First-principles data

formula & space group & method & result & measured \\
\hline
MgLaTlTe$_{3}$ & No. 63 & r2SCAN+rVV10 & E$_{hull}$ 48 meV per atom; cohesive energy 3.83 eV per atom; density 5.89 g/cm³; formation enthalpy with spin-orbit coupling -1.145 eV per atom & - \\
HgTl$_{2}$F$_{4}$ & No. 65 & r2SCAN meta-GGA & E$_{hull}$ 76 meV per atom; cohesive energy 2.89 eV per atom; density 7.04 g/cm³; formation enthalpy with spin-orbit coupling -1.665 eV per atom & - \\
alpha-CdP$_{2}$O$_{6}$ & - & r2SCAN meta-GGA & E$_{hull}$ 0.0 meV per atom; cohesive energy 4.94 eV per atom; density 3.86 g/cm³ & CdP2O6 (orthorhombic, P212121): density = 3.88 g/cm³ (X-ray diffraction) \\
InBi$_{3}$Na$_{4}$S$_{8}$ & No. 166 & r2SCAN meta-GGA & E$_{hull}$ 12 meV per atom; cohesive energy 3.25 eV per atom; density 4.87 g/cm³; formation enthalpy with spin-orbit coupling -0.854 eV per atom & - \\
AlRbP$_{2}$O$_{7}$ & No. 2 & r2SCAN meta-GGA & E$_{hull}$ 0.0 meV per atom; cohesive energy 5.53 eV per atom; density 3.38 g/cm³ & - \\
SrIn2S4 & Fddd & r2SCAN+rVV10 & E$_{hull}$ 0.0 meV per atom; cohesive energy 4.09 eV per atom; density 4.11 g/cm³ & - \\
K$_{5}$NbC$_{8}$N$_{8}$ & No. 82 & r2SCAN meta-GGA & E$_{hull}$ 141 meV per atom; cohesive energy 5.33 eV per atom; density 2.14 g/cm³ & - \\
C$_{28}$H$_{18}$Br$_{4}$CoF$_{2}$N$_{2}$O$_{2}$ & No. 5 & r2SCAN+rVV10 & E$_{hull}$ 310 meV per atom; cohesive energy 5.13 eV per atom; density 2.15 g/cm³ & - \\
CeNaTe$_{2}$ & No. 166 & r2SCAN+rVV10 & E$_{hull}$ 0.0 meV per atom; cohesive energy 4.19 eV per atom; density 5.18 g/cm³; formation enthalpy with spin-orbit coupling -1.562 eV per atom & - \\
GaK$_{4}$Br$_{7}$ & No. 5 & r2SCAN+rVV10 & E$_{hull}$ 79 meV per atom; cohesive energy 3.01 eV per atom; density 3.11 g/cm³ & - \\
C8H5Br2NO4 & P21/c & r2SCAN+rVV10 & E$_{hull}$ 495 meV per atom; cohesive energy 4.76 eV per atom; density 2.36 g/cm³ & - \\
SnIn$_{4}$Se$_{4}$ & No. 205 & r2SCAN+rVV10 & E$_{hull}$ 0.0 meV per atom; cohesive energy 3.36 eV per atom; density 5.70 g/cm³; formation enthalpy with spin-orbit coupling -0.598 eV per atom & - \\
MgAl2GeN4 & I-42m & r2SCAN meta-GGA & E$_{hull}$ 38 meV per atom; cohesive energy 5.14 eV per atom; density 3.89 g/cm³ & - \\
WKCsS$_{4}$ & No. 11 & r2SCAN+rVV10 & E$_{hull}$ 0.0 meV per atom; cohesive energy 4.38 eV per atom; density 3.79 g/cm³; formation enthalpy with spin-orbit coupling -1.172 eV per atom & - \\
NaAgMgI4 & Imma & r2SCAN+rVV10 & E$_{hull}$ 39 meV per atom; cohesive energy 2.69 eV per atom; density 4.60 g/cm³; formation enthalpy with spin-orbit coupling -0.966 eV per atom & - \\
C$_{14}$H$_{18}$N$_{2}$Ni$_{2}$O$_{14}$ & No. 2 & r2SCAN+U+rVV10 & E$_{hull}$ 135 meV per atom; density 2.07 g/cm³ & - \\